We ran r2SCAN on Y2Cu2Au (C2/m) and found that its N_4d(EF) of Y in states/(eV·Y atom) is 0.97, its N_3d(EF) of Cu in states/(eV·Cu atom) is 0.067 and its N_5d(EF) of Au in states/(eV·Au atom) is 0.053.

When TiZn4 (Imma) is calculated with r2SCAN, the N_3d(EF) of Ti in states/(eV·Ti atom) is 1.80 and the N_3d(EF) of Zn in states/(eV·Zn atom) is 0.016.

When TiTaW14 (Cmmm) is calculated with r2SCAN, the N_3d(EF) of Ti in states/(eV·Ti atom) is 0.36, the N_5d(EF) of Ta in states/(eV·Ta atom) is 0.22 and the N_5d(EF) of W in states/(eV·W atom) is 0.26.

When La3Al2Sn4 (C2/m, no. 12) is calculated with r2SCAN, the N_5d(EF) of La in states/(eV·La atom) is 0.52, the N_4f(EF) of La in states/(eV·La atom) is 0.20, the N_3p(EF) of Al in states/(eV·Al atom) is 0.24, the N_5s(EF) of Sn in states/(eV·Sn atom) is 0.11 and the N_5p(EF) of Sn in states/(eV·Sn atom) is 0.29.